formula	space group	system	theory	remark	top zone-centre optical mode [cm-1]
Mg3Cu2In	P4/mmm	-	PET-OMAD-S (machine-learned potential)	without LO-TO splitting	266
SrMgC<sub>2</sub>O<sub>6</sub>	R-3, #148	(0001) plane strained biaxially by +2%	r²SCAN+D3(BJ)	without LO-TO splitting	1444
CaScO(AsO<sub>4</sub>)	C2/c, #15	-	r2SCAN	without LO-TO splitting	872
In2WO4	P-3m1	-	r²SCAN+U	has imaginary modes; without LO-TO splitting	937